Computed values

| formula | symmetry | functional | result |
|---|---|---|---|
| ordered Ge0.5Sn0.5O2 | P321 | MACE-MPA-0 (machine-learned potential) | unit-cell volume 254.0 Å³; number of atoms in the cell 12 |
| Cu3BiSe4 | P-43m | MACE-MPA-0 (machine-learned potential) | unit-cell volume 192.4 Å³; number of formula units Z 1; volume per atom 24.05 Å³ |
| COSe | R3m | PBEsol+D3(BJ) | unit-cell volume (hexagonal axes) 185.7 Å³; number of formula units Z 3 |
| B3 aluminum phosphide | - | AM05 | unit-cell volume (Z = 4) 166.1 Å³ |
| Pb2SnTiO6 | Amm2 | SevenNet-l3i5 (machine-learned potential) | unit-cell volume (Z = 2) 300.3 Å³; volume per atom 15.01 Å³ |
| cubic cesium manganese chloride | - | r2SCAN+U+rVV10 | unit-cell volume (Z = 1) 132.1 Å³; volume per atom 26.42 Å³ |
| Sr2SnS4 | P2_1/m | r2SCAN meta-GGA | unit-cell volume 381.9 Å³; number of formula units Z 2 |
| TaPtSi | Pnma | r2SCAN meta-GGA | unit-cell volume (12 atoms) 180.8 Å³ |
| V3ZrS5Te3 | P3m1 | BEEF-vdW | unit-cell volume (Z = 1) 278.4 Å³; volume per atom 23.20 Å³ |
| A15 V3Ge | Pm-3n | PET-OMat-S (machine-learned potential) | unit-cell volume 108.1 Å³; number of atoms in the cell 8 |
| Ni7PdSe8 | P-3m1 | DFT (PBEsol) | unit-cell volume (Z = 1) 242.6 Å³ |
| Be2SnGeP4 | I-4 | r2SCAN meta-GGA | unit-cell volume 298.6 Å³; number of formula units Z 2 |